Calculated properties

Task: estimate the DFT-r2SCAN result for GdCoGa5 (P4/mmm).
Answer: unit cell volume (Z = 1) 119.7 Å³

Task: estimate the DFT-PBEsol result for Cd12Ge17B8O58 (P-4).
Answer: unit cell volume (95 atoms) 1054 Å³

Q: What does SevenNet-l3i5+D3(BJ) (machine-learned potential) give for SrZrO3 (P4mm)?
A: The cell volume V (5 atoms) is 73.14 Å³.

Task: estimate the r2SCANh result for YNbN$_2$ (P6$_3$/mmc, no. 194).
Answer: unit-cell volume 96.72 Å³, number of atoms in the cell 8 and volume per atom 12.09 Å³

Q: What does DFT-r2SCAN give for Ni$_3$SnPbS$_2$ (R-3m, no. 166)?
A: The unit-cell volume (hexagonal axes, 21 atoms) is 357.5 Å³.

Q: What does r2SCAN+rVV10 give for PaNSe (P4/nmm)?
A: The unit cell volume is 105.1 Å³, the number of atoms in the cell is 6 and the volume per atom is 17.52 Å³.

Task: estimate the SevenNet-l3i5+D3(BJ) (machine-learned potential) result for Rb$_2$PtGe$_2$ (P-3m1, no. 164).
Answer: cell volume V (Z = 1) 201.7 Å³ and volume per atom 40.33 Å³

Task: estimate the DFT-PBEsol result for Y$_6$C$_2$NTe$_3$ (C2/m, no. 12).
Answer: unit-cell volume 506.7 Å³, number of formula units Z 2 and volume per atom 21.11 Å³

Task: estimate the DFT-r2SCAN result for GdMg$_4$Pt$_3$ (Immm, no. 71).
Answer: unit cell volume 308.6 Å³, number of formula units Z 2 and volume per atom 19.29 Å³

Task: estimate the optPBE-vdW result for NbSb (P2$_1$3, no. 198).
Answer: volume of the unit cell (8 atoms) 164.5 Å³

Task: estimate the DFT-PBEsol result for K$_2$Bi$_3$Pb (R-3m, no. 166).
Answer: unit-cell volume (hexagonal axes, Z = 3) 628.1 Å³

Task: estimate the BEEF-vdW result for Ge$_2$SSe$_2$Te (P3m1, no. 156) (remark: doubtful: it relaxed to a cell whose proportions differ from the given one's by over 8%).
Answer: unit cell volume 154.5 Å³ and number of formula units Z 1

Q: What does DFT-r2SCAN give for Mg$_3$CdSe$_4$ (Pmn2$_1$, no. 31)?
A: The unit-cell volume is 430.6 Å³, the number of formula units Z is 2 and the volume per atom is 26.91 Å³.

Task: estimate the PET-MAD-S 1.6 (machine-learned potential) result for HfV$_3$ (P4/nmm, no. 129).
Answer: unit-cell volume (8 atoms) 124.7 Å³ and volume per atom 15.59 Å³

Q: What does DFT-r2SCAN give for Cr5SBr8 (C2/m)?
A: The volume of the unit cell (28 atoms) is 752.1 Å³.

Q: What does SevenNet-0 (machine-learned potential) give for Be$_4$CdS$_5$ (P3m1, no. 156)?
A: The volume of the unit cell (20 atoms) is 327.5 Å³.

Task: estimate the MACE-MPA-0 (machine-learned potential) result for Ga$_2$Al$_2$NSb$_3$ (Pm, no. 6).
Answer: unit cell volume 199.0 Å³ and number of atoms in the cell 8

Q: What does DFT-r2SCAN give for TiNbZn$_6$ (P4/mmm, no. 123)?
A: The volume of the unit cell is 118.0 Å³ and the number of formula units Z is 1.

Q: What does DFT-PBEsol give for cesium orthovanadate (I-42m, no. 121)?
A: The unit cell volume is 399.7 Å³, the number of formula units Z is 2 and the volume per atom is 24.98 Å³.

Task: estimate the DFT-r2SCAN result for LaSe$_2$F (P-1, no. 2).
Answer: unit cell volume (Z = 2) 191.4 Å³

Task: estimate the DFT-HSE06 result for BaSrLaCa3 (I4/mmm).
Answer: volume of the unit cell 1160 Å³ and number of formula units Z 4

Q: What does DFT (LDA) give for MoRu$_5$ (Cm, no. 8)?
A: The unit cell volume (12 atoms) is 160.6 Å³.

Q: What does DFT-PBEsol give for Nb$_2$Cr$_3$Co (R-3m, no. 166)?
A: The volume of the conventional unit cell (hexagonal axes) is 236.6 Å³ and the number of formula units Z is 3.

Q: What does DFT-r2SCAN give for PtCuZn (I4mm, no. 107)?
A: The cell volume V (6 atoms) is 79.57 Å³.

Q: What does DFT-r2SCAN give for GeSi2N4 (Imma)?
A: The conventional cell volume (Z = 4) is 246.2 Å³.

Q: What does PBE0 give for trigonal lithium hexafluorozirconate?
A: The conventional cell volume (Z = 1) is 100.4 Å³.

Task: estimate the DFT-r2SCAN result for Sr$_2$AgGa (Amm2, no. 38).
Answer: unit-cell volume 253.1 Å³ and number of atoms in the cell 8

Task: estimate the r2SCAN0 result for UPtCu$_4$ (F-43m, no. 216).
Answer: unit cell volume (Z = 4) 332.0 Å³ and volume per atom 13.83 Å³

Q: What does WC give for Ag$_2$BiSbF$_8$ (I4/mmm, no. 139)?
A: The unit cell volume is 357.0 Å³ and the number of atoms in the cell is 24.

Q: What does DFT (LDA) give for ordered Ga$_{0.25}$Al$_{0.75}$As (R3m, no. 160)?
A: The cell volume (hexagonal axes, 24 atoms) is 543.4 Å³ and the volume per atom is 22.64 Å³.

Task: estimate the DFT-PBE result for lithium indium oxide (P4/mmm, no. 123).
Answer: cell volume V 42.49 Å³, number of atoms in the cell 4 and volume per atom 10.62 Å³

Q: What does GFN1-xTB (tight binding) give for Si$_3$Ge$_5$ (Pm, no. 6)?
A: The volume of the unit cell is 374.8 Å³ and the number of formula units Z is 2.